According to DFT (r2SCAN), Y2Ni3PtSi4 (space group P-4m2) has a μ_0M_s of 0.046 T and a P(EF) of -4 %.
At the DFT (r2SCAN) level, AlAm3FeS7 (space group P63) shows a μ_0M_s of 0.62 T and a P(EF) of 100 %.
According to r2SCAN+U, O3VYb (space group P-1) has a μ_0M_s of 0.21 T and a P(EF) of 100 %.
At the r2SCAN+U level, BiCu3Ni4O12 (space group Im-3) shows a μ_0M_s of 0.25 T and a P(EF) of 99 %.
According to r2SCAN+U, KNi4O12P3 (space group Pnnm) has a μ_0M_s of 0.20 T.
At the DFT (r2SCAN) level, MnV2O4 (space group Fd-3m) (remark: the magnetic order is undecided) shows a μ_0M_s of 0.46 T. In the lab, it shows a saturation moment per atom of 0.3 μB (spinel).
At the DFT (r2SCAN) level, Fe2V3W (space group P4/mmm) shows a μ_0M_s of 0.23 T and a P(EF) of 30 %.
According to DFT (r2SCAN), Ga5Mn2Ta (space group I4/mmm) has a μ_0M_s of 0.60 T and a P(EF) of -5 %.
At the DFT (r2SCAN) level, CuNi2Rh (space group Cm) shows a μ_0M_s of 0.52 T and a P(EF) of -44 %.
According to DFT (r2SCAN), Ti5FeSb3 (space group P63/mcm) has a μ_0M_s of 0.094 T and a P(EF) of 35 %.
At the DFT (r2SCAN) level, MoNi14Pt (space group Amm2) shows a μ_0M_s of 0.56 T and a P(EF) of -66 %.
At the DFT (r2SCAN) level, FeIr5 (space group Amm2) shows a μ_0M_s of 0.43 T and a P(EF) of 10 %.